First-principles data

At the r²SCAN+rVV10 level, C20H15I2NO in P-1 shows a N 2p orbital occupancy per atom of 3.3, a normalized first moment of the occupied N 2p projected density of states about the VBM of -4.96 eV, an I 5p orbital occupancy per atom of 4.9 and a normalized first moment of the occupied I 5p projected density of states about the VBM of -1.43 eV.
At the DFT (r2SCAN) level, ThGeSe in I4/mmm shows a Th 6d orbital occupancy per atom of 2.6, a Th 5f orbital occupancy per atom of 0.6, an occupied Th 5f band center relative to the Fermi level of -2.14 eV, a Ge 4s orbital occupancy per atom of 1.4, an occupied Ge 4s band center relative to the Fermi level of -8.00 eV and a Ge 4p orbital occupancy per atom of 2.6.
According to DFT (r2SCAN), CuPt2Ge in Cmcm has a Pt 5d orbital occupancy per atom of 9.0, an occupied Pt 5d band center relative to the Fermi level of -3.69 eV, a Cu 3d orbital occupancy per atom of 9.7, an occupied Cu 3d band center relative to the Fermi level of -2.52 eV, a Ge 4s orbital occupancy per atom of 1.5 and an occupied Ge 4s band center relative to the Fermi level of -9.46 eV.
At the DFT (r2SCAN) level, Au3AgAc2 in Pmm2 shows an Ac 6d orbital occupancy per atom of 2.2, an occupied Ac 6d band center relative to the Fermi level of -2.83 eV, an Ac 5f orbital occupancy per atom of 0.4, an occupied Ac 5f band center relative to the Fermi level of -2.98 eV, an Ag 4d orbital occupancy per atom of 9.8 and an occupied Ag 4d band center relative to the Fermi level of -5.08 eV.
At the r²SCAN+rVV10 level, CdSrK2Sb2 in Pmc21 shows a Sb 5p orbital occupancy per atom of 4.8 and a normalized first moment of the occupied Sb 5p projected density of states about the VBM of -1.38 eV.
At the DFT (r2SCAN) level, Tl2SrSe2O8 in R-3m shows an O 2p orbital occupancy per atom of 4.9 and a normalized first moment of the occupied O 2p projected density of states about the VBM of -2.08 eV.
According to DFT (r2SCAN), InAu2Ba2 in Cmmm has an In 5p orbital occupancy per atom of 2.6 and an occupied In 5p band center relative to the Fermi level of -1.39 eV.
According to r²SCAN+rVV10, Pb4CaTe5 in I4/mmm has a Pb 6s orbital occupancy per atom of 1.9, a normalized first moment of the occupied Pb 6s projected density of states about the VBM of -7.49 eV, a Pb 6p orbital occupancy per atom of 1.8, a Te 5s orbital occupancy per atom of 1.8, a normalized first moment of the occupied Te 5s projected density of states about the VBM of -10.57 eV and a Te 5p orbital occupancy per atom of 4.6.
According to r²SCAN+rVV10, Sr2InGaTe5 in Cmc21 has a Te 5s orbital occupancy per atom of 1.8, a normalized first moment of the occupied Te 5s projected density of states about the VBM of -10.50 eV, a Te 5p orbital occupancy per atom of 4.7 and a normalized first moment of the occupied Te 5p projected density of states about the VBM of -1.86 eV.
At the r²SCAN+rVV10 level, Pu2NiCsSe4 in Cmcm shows a Cs 5p orbital occupancy per atom of 6.0, an occupied Cs 5p band center relative to the Fermi level of -8.89 eV, a Ni 3d orbital occupancy per atom of 8.7, an occupied Ni 3d band center relative to the Fermi level of -1.87 eV, a Pu 6d orbital occupancy per atom of 2.1 and a Pu 5f orbital occupancy per atom of 5.4.
According to DFT (r2SCAN), Al3Cu2IrY3 in P-62m has an Y 4d orbital occupancy per atom of 2.1, an occupied Y 4d band center relative to the Fermi level of -2.13 eV, an Ir 5d orbital occupancy per atom of 8.1, an occupied Ir 5d band center relative to the Fermi level of -2.83 eV, a Cu 3d orbital occupancy per atom of 9.7 and an occupied Cu 3d band center relative to the Fermi level of -3.36 eV.
According to r²SCAN+U, NiTiP2O8 in R3 has an O 2p orbital occupancy per atom of 5.0 and a normalized first moment of the occupied O 2p projected density of states about the VBM of -3.44 eV.
At the DFT (r2SCAN) level, Ir2Y5Ge in I4/mcm shows a Ge 4p orbital occupancy per atom of 3.3 and an occupied Ge 4p band center relative to the Fermi level of -2.07 eV.
At the DFT (r2SCAN) level, Ti3Ta2Nb3 in Immm shows a Ti 3d orbital occupancy per atom of 2.8, an occupied Ti 3d band center relative to the Fermi level of -1.23 eV, a Ta 5d orbital occupancy per atom of 4.1, an occupied Ta 5d band center relative to the Fermi level of -1.71 eV, a Nb 4d orbital occupancy per atom of 4.4 and an occupied Nb 4d band center relative to the Fermi level of -1.59 eV.
At the r²SCAN+U level, FeSc2TiO6 in P1 shows a Fe 3d orbital occupancy per atom of 6.1, a normalized first moment of the occupied Fe 3d projected density of states about the VBM of -3.49 eV, a Sc 3d orbital occupancy per atom of 1.2, a normalized first moment of the occupied Sc 3d projected density of states about the VBM of -4.36 eV, a Ti 3d orbital occupancy per atom of 1.9 and a normalized first moment of the occupied Ti 3d projected density of states about the VBM of -4.67 eV.
According to DFT (r2SCAN), Sn2Ga3FeSc3 in P-62m has a Ga 4p orbital occupancy per atom of 2.3, an occupied Ga 4p band center relative to the Fermi level of -3.45 eV, a Sn 5s orbital occupancy per atom of 1.3, an occupied Sn 5s band center relative to the Fermi level of -7.83 eV, a Sn 5p orbital occupancy per atom of 3.1 and an occupied Sn 5p band center relative to the Fermi level of -2.74 eV.
According to DFT (r2SCAN), InHfMg in P63/mmc has a Hf 5d orbital occupancy per atom of 3.2, an occupied Hf 5d band center relative to the Fermi level of -1.88 eV, an In 5s orbital occupancy per atom of 1.3, an occupied In 5s band center relative to the Fermi level of -6.42 eV, an In 5p orbital occupancy per atom of 3.0 and an occupied In 5p band center relative to the Fermi level of -2.72 eV.
At the r²SCAN+U level, PtNiO4 in I41md shows a Ni 3d orbital occupancy per atom of 8.0, an occupied Ni 3d band center relative to the Fermi level of -3.43 eV, a Pt 5d orbital occupancy per atom of 7.3, an occupied Pt 5d band center relative to the Fermi level of -4.78 eV, an O 2p orbital occupancy per atom of 4.9 and an occupied O 2p band center relative to the Fermi level of -3.73 eV.
At the DFT (r2SCAN) level, CrSc3S6 in R-3 shows a Sc 3d orbital occupancy per atom of 1.6, a Cr 3d orbital occupancy per atom of 4.7, a normalized first moment of the occupied Cr 3d projected density of states about the VBM of -2.37 eV, a S 3p orbital occupancy per atom of 4.8 and a normalized first moment of the occupied S 3p projected density of states about the VBM of -2.43 eV.
At the DFT (r2SCAN) level, CoTa4As in P4/mcc shows a Ta 5d orbital occupancy per atom of 4.1, an occupied Ta 5d band center relative to the Fermi level of -2.44 eV, a Co 3d orbital occupancy per atom of 7.8, an occupied Co 3d band center relative to the Fermi level of -2.50 eV, an As 4s orbital occupancy per atom of 1.5 and an occupied As 4s band center relative to the Fermi level of -12.86 eV.
According to DFT (r2SCAN), PtRh8Y3 in R-3m has an Y 4d orbital occupancy per atom of 1.9, an occupied Y 4d band center relative to the Fermi level of -2.54 eV, a Rh 4d orbital occupancy per atom of 8.3, an occupied Rh 4d band center relative to the Fermi level of -2.59 eV, a Pt 5d orbital occupancy per atom of 8.9 and an occupied Pt 5d band center relative to the Fermi level of -3.56 eV.
According to r²SCAN+U, MoLaO4 in P4/nbm has a La 5d orbital occupancy per atom of 1.1, a normalized first moment of the occupied La 5d projected density of states about the VBM of -5.00 eV, a La 4f orbital occupancy per atom of 0.2, a normalized first moment of the occupied La 4f projected density of states about the VBM of -3.98 eV, a Mo 4d orbital occupancy per atom of 3.5 and a normalized first moment of the occupied Mo 4d projected density of states about the VBM of -5.40 eV.
At the DFT (r2SCAN) level, AuCuS4 in P21/m shows a Cu 3d orbital occupancy per atom of 9.7, a normalized first moment of the occupied Cu 3d projected density of states about the VBM of -2.01 eV, an Au 5d orbital occupancy per atom of 9.2, a normalized first moment of the occupied Au 5d projected density of states about the VBM of -4.81 eV, a S 3p orbital occupancy per atom of 4.4 and a normalized first moment of the occupied S 3p projected density of states about the VBM of -4.00 eV.
At the DFT (r2SCAN) level, AgNiLa2C in P4/mmm shows a La 5d orbital occupancy per atom of 2.2, an occupied La 5d band center relative to the Fermi level of -2.24 eV, a La 4f orbital occupancy per atom of 0.2, an occupied La 4f band center relative to the Fermi level of -2.07 eV, a Ni 3d orbital occupancy per atom of 8.6 and an occupied Ni 3d band center relative to the Fermi level of -2.49 eV.